crystal  space group  theory  result  measured
CeMgNi4  F-43m  r²SCAN  free-carrier plasma frequency 1.31 eV; square root of the mean-square Fermi velocity 1.96 ×10⁵ m/s; ρλ 59.0 ×10⁻¹⁶ Ω m²  -
titanium(II) oxide (TiO)  #1  r2SCAN+U  energy above the hull (EAH) 49 meV/atom; theoretical density 4.80 g/cm3  TiO (cubic, Fm-3m): density 4.93 g/cm³